DFT results

With r2SCAN, we obtain for Mg4Hg2CdGa (I4/mcm) a cell volume V (Z = 4) of 664.6 Å³ and a volume per atom of 20.77 Å³.